We ran r2SCAN on ZnGaON (space group Pmc2<sub>1</sub>) and found that its P<sub>s</sub> is 107 μC/cm², its ferroelectric switching barrier (upper bound) is 140 meV/atom, its upper limit on the depth of the polar energy well is 140 meV/atom, its upper limit of the intrinsic coercive field is 31.6 MV/cm and its nonpolar reference energy per atom above the polar state is 140 meV/atom. When GaNb<sub>3</sub>O<sub>9</sub> (space group Pmc2<sub>1</sub>) is calculated with r2SCAN, the P<sub>s</sub> is 2.6 μC/cm², the ferroelectric switching barrier (upper bound) is 9.8 meV/atom, the upper limit on the depth of the polar energy well is 9.8 meV/atom and the nonpolar reference energy per atom above the polar state is 9.8 meV/atom. We ran r2SCAN on AgCuS (space group Cmcm) and found that its P<sub>s</sub> is 0.0 μC/cm². We ran r2SCAN on SrBi<sub>2</sub>ZrO<sub>6</sub> (space group R3) and found that its P<sub>s</sub> is 108 μC/cm², its ferroelectric switching barrier (upper bound) is 189 meV/atom, its upper limit on the depth of the polar energy well is 17.6 meV/atom, its upper limit of the intrinsic coercive field is 67.4 MV/cm and its nonpolar reference energy per atom above the polar state is 17.6 meV/atom. We ran r2SCAN+U on LaV(PO<sub>4</sub>)<sub>2</sub> (space group C2) and found that its P<sub>s</sub> is 12.1 μC/cm² and its ferroelectric switching barrier (upper bound) is 1.8 meV/atom. We ran r2SCAN on orthorhombic LiInS<sub>2</sub> and found that its P<sub>s</sub> is 55.8 μC/cm², its ferroelectric switching barrier (upper bound) is 80.0 meV/atom, its upper limit on the depth of the polar energy well is 80.0 meV/atom, its upper limit of the intrinsic coercive field is 24.4 MV/cm and its nonpolar reference energy per atom above the polar state is 80.0 meV/atom. When Ca<sub>2</sub>AlCrO<sub>5</sub> (space group Ima2) is calculated with r2SCAN+U, the P<sub>s</sub> is 38.6 μC/cm², the ferroelectric switching barrier (upper bound) is 102 meV/atom, the upper limit on the depth of the polar energy well is 102 meV/atom, the upper limit of the intrinsic coercive field is 57.2 MV/cm and the nonpolar reference energy per atom above the polar state is 102 meV/atom.